Calculated properties

AgBiS$_{3}$Sr (No. 11) / r²SCAN with spin–orbit coupling / r2SCAN E$_{g}$ w/ SOC 0.85 eV
UAu2 (P6/mmm) / r2SCAN / reflectance at 450 nm 53 % / reflectance at 550 nm 53 % / reflectance at 633 nm 56 % / reflectance at 650 nm 57 %